Al5P2As2Sb in C2 | M11 | computed bandgap 5.9 eV
Ac4N2SeO2 in C2/m | DSH | computed bandgap 2.3 eV
C6H5N3O3 in P21/c | DFT-HSE06 | computed bandgap 3.8 eV
LaNi5Sn2 in Immm | DFT-r2SCAN | computed bandgap 0.0 eV
KCrP2Se3S4 in C2 | DFT-HSE06 | computed bandgap 2.7 eV
Cs2PbCl2At2 in I4/mmm, pressure: 6 GPa | AM05 | computed bandgap 1.9 eV
SiP2O7 (silicon diphosphate) in P63/m | DFT-r2SCAN | computed bandgap 7.0 eV
Na2Pb(SeO4)2 in R-3m | DFT-HSE06 | computed bandgap 5.0 eV
MgScZnIn in F-43m | HISS | computed bandgap 0.0 eV
In4NP3 in Cm, same cell size and shape as In4NAs3 | DFT-HSE06 | computed bandgap 0.0 eV
Ti2Pt2GeSi in P-4m2, (001) biaxial strain, ε = +1.2% | DFT-r2SCAN | computed bandgap 1.0 eV
CsBi3Se5 in Pnma, geometry from r2SCAN plus rVV10 nonlocal correlation | G0W0@HSE06 | computed bandgap 1.7 eV